First-principles data

| formula | symmetry | case | functional | remark | result |
|---|---|---|---|---|---|
| Si2N2O | Cmc21 | Al on Si's site next to Al on Si's site | hybrid DFT (HSE06) | - | (1+/0) level relative to the valence band maximum 0.01 eV; (1+/0) level's depth below the conduction band minimum 6.59 eV; (0/1−) level relative to the valence band maximum 0.73 eV; (0/1−) level's depth below the conduction band minimum 5.88 eV; (1−/2−) level relative to the valence band maximum 2.02 eV; (1−/2−) level's depth below the conduction band minimum 4.59 eV |
| non-crystalline GeO (atomic ratio Ge:O = 33.3:66.7) | - | oxygen-site sulfur (S_O), site-to-site average | DFT (r2SCAN) | the same calculation in HSE06 failed its lab check; a learned potential made the glass | (2+/1+) level relative to the valence band maximum 1.18 eV; (1+/0) level relative to the valence band maximum 0.40 eV; (0/1−) level relative to the valence band maximum 4.76 eV; (2+/0) level relative to the valence band maximum 0.79 eV |
| Dy3AgGeS7 | P6_3, No. 173 | hydrogen in an interstitial position (H_i) | hybrid DFT (HSE06) | 4f levels left out | (1+/1−) level relative to the valence band maximum 1.60 eV; (1+/1−) level's depth below the conduction band minimum 1.33 eV |
| ZnBeTe2 | Pmn2_1, No. 31 | tellurium interstitial (Te_i) | hybrid DFT (HSE06) | - | (1+/0) level relative to the valence band maximum 0.24 eV; (1+/0) level's depth below the conduction band minimum 2.39 eV; (0/2−) level relative to the valence band maximum 2.35 eV; (0/2−) level's depth below the conduction band minimum 0.28 eV |
| hafnium(IV) oxide | Pca2_1, No. 29 | oxygen-site nitrogen adjacent to hafnium-site silicon (N_O–Si_Hf) | PBE0 | - | (3+/1+) level relative to the valence band maximum 2.56 eV; (1+/1−) level relative to the valence band maximum 2.71 eV |
| TiSi2O6 | C2/c, No. 15 | titanium-site aluminum (Al_Ti) | DD-RSH-CAM | - | (1+/0) level relative to the valence band maximum 2.02 eV; (1+/0) level's depth below the conduction band minimum 5.42 eV; (0/1−) level relative to the valence band maximum 2.57 eV; (0/1−) level's depth below the conduction band minimum 4.88 eV |
| amorphous InGaZnO4 | - | Sr on In's site, mean over sites | DFT (r2SCAN) | the same calculation in HSE06 failed its lab check; a learned potential made the glass | (0/1−) level relative to the valence band maximum 0.31 eV |
| BeSiAsP | Cc | Al on Si's site | r2SCAN with HSE06 band edges | - | (0/1−) level relative to the valence band maximum 0.05 eV; (0/1−) level's depth below the conduction band minimum 1.66 eV |
| RhPSe | P213 | Rh vacancy | r2SCAN with HSE06 band edges | further charges may be stable | (0/1−) level relative to the valence band maximum 0.98 eV; (0/1−) level's depth below the conduction band minimum 0.87 eV; (1−/2−) level relative to the valence band maximum 1.11 eV; (1−/2−) level's depth below the conduction band minimum 0.74 eV; (2−/3−) level relative to the valence band maximum 1.31 eV; (2−/3−) level's depth below the conduction band minimum 0.54 eV |
| Ca2TiO4 | Pnma | O vacancy, site 4c at 0.05 0.25 0.72 | r2SCAN with HSE06 band edges | further charges may be stable | (2+/1+) level relative to the valence band maximum 3.04 eV; (2+/1+) level's depth below the conduction band minimum 2.79 eV; (1+/0) level relative to the valence band maximum 3.63 eV; (1+/0) level's depth below the conduction band minimum 2.20 eV |
| Ca3HfZr2N6 | C2/m, No. 12 | calcium-site lithium (Li_Ca), on the 2a site, fractional coordinates 0, 0, 0 | r2SCAN with HSE06 band edges | - | (0/1−) level relative to the valence band maximum 0.00 eV; (0/1−) level's depth below the conduction band minimum 1.41 eV |
| alpha-trilithium borate | - | boron vacancy (V_B) | r2SCAN with HSE06 band edges | - | (1−/2−) level relative to the valence band maximum 3.62 eV; (1−/2−) level's depth below the conduction band minimum 3.65 eV; (2−/3−) level relative to the valence band maximum 4.00 eV; (2−/3−) level's depth below the conduction band minimum 3.27 eV |
| NaErO2 | C2/c, No. 15 | oxygen vacancy (V_O), 8f lattice site located at 0.21, 0.44, 0.21 | hybrid DFT (HSE06) | 4f levels left out | (2+/1+) level relative to the valence band maximum 2.70 eV; (2+/1+) level's depth below the conduction band minimum 3.17 eV; (1+/0) level relative to the valence band maximum 4.10 eV; (1+/0) level's depth below the conduction band minimum 1.78 eV |
| zinc-blende beryllium selenide | - | selenium vacancy (V_Se) | DD-RSH-CAM | - | (2+/1+) level relative to the valence band maximum 2.17 eV; (2+/1+) level's depth below the conduction band minimum 1.79 eV; (1+/0) level relative to the valence band maximum 2.35 eV; (1+/0) level's depth below the conduction band minimum 1.61 eV |
| tungstenite (tungsten(IV) sulfide) | P6_3/mmc, No. 194 | sulfur-site oxygen adjacent to tungsten-site rhenium (O_S–Re_W) | DFT (r2SCAN) | - | (1+/0) level relative to the valence band maximum 0.81 eV |
| tri-α-PbO2-type zinc tantalate | - | oxygen vacancy (V_O), on the 8d position, fractional coordinates 0.22, 0.46, 0.57 | hybrid DFT (HSE06) | further charges may be stable | (2+/0) level relative to the valence band maximum 3.58 eV; (2+/0) level's depth below the conduction band minimum 1.07 eV |